Within r2SCAN+rVV10, Br2 C2 Ir2 La3 in Immm is found to have a magnetic moment of 0.00 μB/formula unit.
Within r2SCAN+rVV10, Am1 K1 Po2 in R-3m is found to have a magnetic moment of 0.00 μB/formula unit.
Within rVV10, Fe2Ga2S5 in P-3m1 (remark: not the ground state) is found to have a magnetic moment of 7.21 μB/formula unit.
Ca1 Mn1 S4 Si1 in I-4 was studied in r²SCAN, where its magnetic moment equals 0.00 μB/formula unit.
K2CaXeO6 in Fm-3m was studied in GGA-PBE, where its magnetic moment equals 0.00 μB/formula unit.
Within GGA-PBEsol, Co1 Ta2 V1 in Immm is found to have a magnetic moment of 0.30 μB/formula unit.
Cu4 In9 Nd11 in Cmmm was studied in r²SCAN (remark: 4f moments left out), where its magnetic moment equals 0.00 μB/formula unit.
Within vdW-DF-cx, BiAs (bismuth arsenide) in R3m is found to have a magnetic moment of 0.00 μB/formula unit.